TlHg3Se2 (C2/m) by r2SCAN+rVV10 => total DOS at the Fermi energy calculated with SOC 0.004 per eV per atom
Zr6P2N (P-62m) by r2SCAN => volume 17.4 Å³ per atom
K3LaNd2Te6 (C2/m) by r2SCAN+rVV10 => effective mass of electrons along the crystallographic b axis 0.45 m_0, me*[100] 0.46 m_0, me* (⊥ ab) 0.69 m_0
K2Co3O6 (C2) by r2SCAN+U => calculated min. direct gap 1.81 eV